Within r²SCAN, Cu₈LaSc₃ in P3m1 is found to have an ε2^inter(3 eV) of 12 and an ε2^inter(5 eV) of 7.1.

Within r²SCAN, NiRh₃Y₄ in Pmmm is found to have an ε2^inter(0.5 eV) of 78, an ε2^inter(0.75 eV) of 40, an ε2^inter(1 eV) of 27, an ε2^inter(1.25 eV) of 20, an ε2^inter(1.5 eV) of 15 and an ε2^inter(2 eV) of 9.0.

Within r²SCAN, Cu₂In₅Zr₄ in P2/m is found to have an ε2^inter(0.5 eV) of 55, an ε2^inter(0.75 eV) of 32, an ε2^inter(1 eV) of 25, an ε2^inter(1.25 eV) of 24, an ε2^inter(1.5 eV) of 25 and an ε2^inter(2 eV) of 23.

Within r²SCAN, Ga₆SnZn₂ in C2/m is found to have an ε2^inter(0.5 eV) of 174, an ε2^inter(0.75 eV) of 104, an ε2^inter(1 eV) of 74, an ε2^inter(1.25 eV) of 73, an ε2^inter(1.5 eV) of 56 and an ε2^inter(2 eV) of 30.

Bi₂Pd₂Pt in R3̄m was studied in r²SCAN, where its ε2^inter(3 eV) equals 12 and its ε2^inter(5 eV) equals 6.8.

Within r²SCAN, CoW in P6₃/mmc is found to have an ε2^inter(0.5 eV) of 96, an ε2^inter(0.75 eV) of 77, an ε2^inter(1 eV) of 57, an ε2^inter(1.25 eV) of 47, an ε2^inter(1.5 eV) of 41 and an ε2^inter(2 eV) of 29.

Within r²SCAN, Ge₂Nb₂Sc in P4/mbm is found to have an ε2^inter(0.5 eV) of 18, an ε2^inter(0.75 eV) of 18, an ε2^inter(1 eV) of 18, an ε2^inter(1.25 eV) of 35, an ε2^inter(1.5 eV) of 30 and an ε2^inter(2 eV) of 22.

Ge₅Te₆ in R3̄m was studied in r2SCAN+rVV10, where its ε2^inter(0.5 eV) equals 39, its ε2^inter(0.75 eV) equals 13, its ε2^inter(1 eV) equals 9.8, its ε2^inter(1.25 eV) equals 16, its ε2^inter(1.5 eV) equals 27 and its ε2^inter(2 eV) equals 45.

Sr2Au3Sn in Imm2 was studied in r²SCAN, where its ε2^inter(0.5 eV) equals 60, its ε2^inter(0.75 eV) equals 43, its ε2^inter(1 eV) equals 26, its ε2^inter(1.25 eV) equals 21, its ε2^inter(1.5 eV) equals 14 and its ε2^inter(2 eV) equals 9.5.

Al₅HfRu₆ in Immm was studied in r²SCAN, where its ε2^inter(3 eV) equals 11 and its ε2^inter(5 eV) equals 9.3.

Ca₂Ir₄MgP₃ in P4̄m2 was studied in r²SCAN, where its ε2^inter(0.5 eV) equals 34, its ε2^inter(0.75 eV) equals 33, its ε2^inter(1 eV) equals 32, its ε2^inter(1.25 eV) equals 31, its ε2^inter(1.5 eV) equals 23 and its ε2^inter(2 eV) equals 17.

CsCl-type PuRu was studied in r²SCAN, where its ε2^inter(3 eV) equals 22 and its ε2^inter(5 eV) equals 12.